Computed values

| compound | symmetry | theory | result |
|---|---|---|---|
| trigonal thallous nitrite | #152 | DFT (r2SCAN) | VB1–VB2 splitting 0.04 eV |
| rhombohedral Mg3SbP | #161 | hybrid DFT (HSE06) | calculated direct band gap 0.87 eV |